Crystal, Symmetry, Case, Method, Electron deformation potential [eV]
Cu3ScSe3, R-3, "temperature: 300, bands: hse06, carriers: electrons, doping: 19", "strained cells' levels (r2SCAN, without spin-orbit coupling)", 1.8